1. diamond cubic Si, pair made of substitutional antimony and substitutional phosphorus: r²SCAN binding energy of the complex for (P_{Si}-Sb_{Si})[2+] from P_{Si}[+] + Sb_{Si}[+] (energy cost of separating the pair) -0.56 eV
2. zinc-blende GaP (F-43m), N on P's site next to a vacancy of P: HSE06 (remark: N_P–v_P can rearrange into a lower defect; v_P can rearrange into a lower defect) binding energy of the complex for (N_{P}-V_{P})[3+] from N_{P}[0] + V_{P}[3+] (energy cost of separating the pair) 0.17 eV, binding energy of the complex for (N_{P}-V_{P})[+] from N_{P}[0] + V_{P}[+] (energy cost of separating the pair) 0.12 eV, binding energy of the complex for (N_{P}-V_{P})[−] from N_{P}[0] + V_{P}[−] (energy cost of separating the pair) 0.21 eV
3. zinc blende CdTe, pair made of phosphorus substituting for tellurium and arsenic substituting for tellurium: HSE06 (remark: the host may rearrange around As_Te(+1); the host may rearrange around P_Te(+1)) binding energy of the complex for Fermi level at the valence band maximum (energy cost of separating the pair) 0.88 eV
4. sinoite (N2OSi2), pair made of an oxygen-on-nitrogen antisite defect and aluminum substituting for silicon: r²SCAN binding energy of the complex for (Al_{Si}-O_{N})[0] from Al_{Si}[−] + O_{N}[+] (energy cost of separating the pair) 1.53 eV